Crystal  Symmetry  Theory  Remark  Pugh's ductility index (B/G)  Longitudinal sound velocity [km/s]  Shear wave velocity [km/s]  Debye sound velocity vD [km/s]  ΘD [K]  Theoretical minimum κL [W/m-K]
Al15Mg2Sr2  R-3m  r²SCAN  metallic, and in good metals electrons carry most of the heat  2.06  6.16  3.35  3.73  414  0.99
AlRu3Ge2  P4/mmm  r²SCAN  metallic, and in good metals electrons carry most of the heat  2.74  5.94  2.95  3.31  414  1.2
NdPt4Ge12  Im-3  r²SCAN  metallic, and in good metals electrons carry most of the heat  5.46  4.00  1.54  1.74  194  0.55
SnCu4P10  R3m  r²SCAN  -  1.12  5.89  3.75  4.13  468  1.1